Computed values

Crystal	Symmetry	Functional	Result
Ti$_2$CO	R$\bar{3}$m, No. 166	PBEsol	frequency of the lowest Γ-point optical mode (negative values denote imaginary frequencies) 246.4 cm^-1; ab-plane electron-phonon resistivity at 300 K 10.52 micro-ohm cm; c-axis resistivity due to electron-phonon scattering at 300 K 30.07 micro-ohm cm; total EPC strength λ 0.407; electron mean free path at 300 K 6.580 nm
Mg$_3$Al$_2$O$_6$	R3m, No. 160	rigid-ion Morse (force field)	frequency of the lowest Γ-point optical mode (negative values denote imaginary frequencies) 65.68 cm^-1